First-principles data

Ga4RhRu3 (space group No. 47) / r2SCAN meta-GGA / optical reflectivity R at 450 nm: 43 % / optical reflectivity R at 550 nm: 41 % / optical reflectivity R at 633 nm: 33 % / optical reflectivity R at 650 nm: 32 %
HgNpS2 (space group No. 164) / r²SCAN+rVV10 shifted to the HSE06 gap / calculated absorption edge offset above E_g: 0.23 eV / direct absorption onset at α = 10 μm⁻¹: 1.52 eV / direct absorption coefficient at 589 nm: 11 per μm / theoretical maximum power conversion efficiency of a 0.5 μm thick solar cell from direct absorption: 25.6 %
Cs2STe2Zn2 (space group No. 12), (110) surface, thickness t = 4.1 Å / HISS+SOC / surface electron affinity χ: 1.28 eV
Li3V(HPO4)(PO4)(OH) (space group C2/m) / r²SCAN+U / saturation magnetic polarisation J_s: 0.14 T
silver potassium carbonate (KAgCO3) (space group No. 73), at a temperature of 300 K / r2SCAN meta-GGA / upper cut-off frequency enclosing 50% of the integrated spectral thermal conductivity κ(ω) for 100 nm grains: 49 cm-1
F6GaY (space group No. 12) / r²SCAN+rVV10 / hole density-of-states effective mass: 6.2 m₀ / effective valence band density of states (300 K): 3.9e+20 cm^-3 / VB1–VB2 splitting: 0.03 eV
C4F9KO3S (space group No. 2) / r²SCAN+rVV10 / hole density-of-states effective mass: 13 m₀ / effective valence band density of states (300 K): 1.2e+21 cm^-3 / VB1–VB2 splitting: 0.04 eV
HfMn4V (space group No. 160) / r2SCAN meta-GGA / ρ: 8.37 g/cc